Ni6SnSb in Pmm2 by DFT (r2SCAN) -> volume 12.5 Å³/atom